DFT results

## Y5CS5 (space group C2/m)
r²SCAN results
absorption of a small sphere in water (400 to 700 nm): 8.3 μm²/μm³
absorption of a small sphere in water (700 to 1350 nm): 13 μm²/μm³

## B1 RbF
r²SCAN results
distance to the next valence band: 0.00 eV

## Al1 Ga2 N3(310) slab (space group Cmc21, #36)
r²SCAN results
surface energy: 2.0 J/m2

## Ca1 Ge1 Se2 (space group Pm, #6)
r2SCAN and r2SCAN+rVV10 results
remark: signs depend on the cell's orientation
electrons' part of the Pockels coefficient (r62): -15.0 pm/V
electrons' part of the Pockels coefficient (r33): 7.08 pm/V
electrons' part of the Pockels coefficient (r11): -4.19 pm/V
electrons' part of the Pockels coefficient (r21): -11.7 pm/V
electrons' part of the Pockels coefficient (r31): 0.14 pm/V
electrons' part of the Pockels coefficient (r13): -0.28 pm/V

## C13H16ClCuN3O3 (space group P-1, #2)
HSE06 results
theoretical band gap: 3.1 eV

## orthorhombic PdSi(101) deposited on cubic GaAs(110)
r2SCAN+rVV10 results
remark: this method failed a lab check: work of separation
work of separation: 1.19 J/m²

## Ge2Bi2S5 (space group P-3m1)
rVV10 results
lowest optical phonon at the zone centre (negative if imaginary): -88.57 cm⁻¹

## Bi1 In1 Se3 (space group Cmc21, #36), CB electrons
r2SCAN+SOC results
remark: The undoped crystal's own electrons and holes change the coefficient by 10 μV/K or more up to 10¹⁸ per cm³ at 900 K, and the second set's often at heavier doping and lower temperature too. Those values hang on the gap, and on giving electrons and holes the same relaxation time. r2SCAN usually makes a gap too narrow. HSE06 gives these bands a gap of 1.15 eV
Seebeck coefficient at 600 K (doping 1e+18 per cm³): -476 μV/K
Seebeck coefficient at 600 K (doping 1e+19 per cm³): -289 μV/K
Seebeck coefficient at 600 K (doping 1e+20 per cm³): -161 μV/K
Seebeck coefficient at 600 K (doping 1e+21 per cm³): -82 μV/K

## MoTe2 monolayer/TiN(110) interface
r2SCAN+rVV10 with HSE06 band edges results
remark: this method failed a lab check: a barrier's change between two contacts, against spectra
electron barrier: 0.357 eV
hole barrier: 1.019 eV

## Au3 Cu5 Pd3 (space group Cm, #8)
r²SCAN results
bulk modulus: 166 GPa

## Cu3 F4 K2 O12 P4 (space group P21/c, #14)
r²SCAN results
rms displacement at 298 K (K, a): 0.124 Å
rms displacement at 298 K (K, b): 0.141 Å
rms displacement at 298 K (K, c): 0.148 Å
rms displacement at 298 K (Cu, a): 0.108 Å
rms displacement at 298 K (Cu, b): 0.106 Å
rms displacement at 298 K (Cu, c): 0.123 Å

## Ba4 Ga4 Se12 Sn1 (space group P-421c, #114), 300 K
r2SCAN+rVV10 results
lattice thermal conductivity: 0.93 W/(m K)
isotopically pure lattice thermal conductivity: 0.94 W/(m K)
lattice thermal conductivity in 100 nm grains: 0.75 W/(m K)
lattice thermal diffusivity: 0.67 mm²/s
isochoric heat capacity: 1.38 MJ/(m³ K)
heat capacity weighted anharmonic linewidth percent of frequency: 1.6